| Compound | Space group | Functional | Remark | Result |
|---|---|---|---|---|
| Sr2AmMoO6 | P21/c | r2SCAN+U | - | E_above_hull 34 meV/atom; density ρ 7.05 g/cc; ΔH_f (incl. SOC) -2.910 eV atom⁻¹ |
| Cs₄La₃PuO₈ | R3̄m, No. 166 | r2SCAN meta-GGA | - | E_above_hull 17 meV/atom; cohesive energy of the solid 5.29 eV atom⁻¹; density ρ 6.56 g/cc; ΔH_f (incl. SOC) -2.752 eV atom⁻¹ |
| NaLiCaCl₄ | Imma, No. 74 | r2SCAN+rVV10 | - | E_above_hull 24 meV/atom; cohesive energy of the solid 3.86 eV atom⁻¹; density ρ 2.10 g/cc |
| PbIn₂I₂Cl₂ | C2/m, No. 12 | r2SCAN+rVV10 | - | E_above_hull 72 meV/atom; cohesive energy of the solid 2.84 eV atom⁻¹; density ρ 5.20 g/cc; ΔH_f (incl. SOC) -0.806 eV atom⁻¹ |
| Ca₂AlF₇ | Pnma, No. 62 | r2SCAN meta-GGA | - | E_above_hull 1 meV/atom; cohesive energy of the solid 5.48 eV atom⁻¹; density ρ 3.12 g/cc |
| Cs₂Sr(SeO₃)₂ | R3̄m, No. 166 | r2SCAN meta-GGA | - | E_above_hull 2 meV/atom; cohesive energy of the solid 4.09 eV atom⁻¹; density ρ 4.48 g/cc |
| MnTiO4 | P21/c | r2SCAN+U | - | E_above_hull 18 meV/atom; density ρ 4.68 g/cc |
| Cs₂AgGaF₆ | Fm3̄m, No. 225 | r2SCAN meta-GGA | - | E_above_hull 0.0 meV/atom; cohesive energy of the solid 3.93 eV atom⁻¹; density ρ 5.44 g/cc |
| In₃NpF₇ | Cm, No. 8 | r2SCAN meta-GGA | - | E_above_hull 128 meV/atom; cohesive energy of the solid 4.38 eV atom⁻¹; density ρ 5.19 g/cc; ΔH_f (incl. SOC) -2.763 eV atom⁻¹ |
| C₄H₁₄F₅InN₂ | Ibam, No. 72 | r2SCAN+rVV10 | - | E_above_hull 51 meV/atom; cohesive energy of the solid 4.00 eV atom⁻¹; density ρ 2.31 g/cc |
| Rb₂NaAl₆F₂₁ | C2, No. 5 | r2SCAN meta-GGA | - | E_above_hull 1 meV/atom; cohesive energy of the solid 5.16 eV atom⁻¹; density ρ 3.20 g/cc |
| Ba₂SmMoO₆ | P1̄, No. 2 | r2SCAN+U | 4f levels left out | E_above_hull 0.0 meV/atom; density ρ 6.67 g/cc; μ_net without 4f moments 0.00 μB per formula unit |
| BiIn₂IrO₈ | Cmmm, No. 65 | r2SCAN meta-GGA | - | E_above_hull 8 meV/atom; cohesive energy of the solid 4.36 eV atom⁻¹; density ρ 8.28 g/cc; ΔH_f (incl. SOC) -1.255 eV atom⁻¹ |
| Ca₂TiSnSi₂O₁₀ | P1̄, No. 2 | r2SCAN meta-GGA | - | E_above_hull 1 meV/atom; cohesive energy of the solid 6.15 eV atom⁻¹; density ρ 4.05 g/cc; ΔH_f (incl. SOC) -3.035 eV atom⁻¹ |
| LiC₅H₃O₂N₄·2H₂O | P1, No. 1 | r2SCAN+rVV10 | - | E_above_hull 81 meV/atom; cohesive energy of the solid 4.83 eV atom⁻¹; density ρ 1.73 g/cc |
| Cs₄Fe₃F₁₀ | Cmce, No. 64 | r2SCAN+U | - | E_above_hull 8 meV/atom; density ρ 4.58 g/cc |